First-principles data

Within r2SCAN+rVV10, AgCl2 [C2/m] is found to have a principal component of the electric field gradient at the silver site of -5.25 ×10²¹ V/m², a η_Q(Ag) of 0.23, a principal component of the electric field gradient at the chlorine site of -14.0 ×10²¹ V/m², a η_Q(Cl) of 0.04, an absolute value of eQV_zz/h at the chlorine nucleus of 27.7 MHz and a highest zero-field quadrupole resonance frequency of the Cl nuclei of 13.8 MHz.